Computed values

Au5 Ti1 in Cmmm, No. 65 by HISS -> calculated band-gap energy 0.00 eV
BaNi0.25Co0.75O3 in P63/mmc, No. 194, random substitutional alloy by HSE06 -> calculated band-gap energy 2.81 eV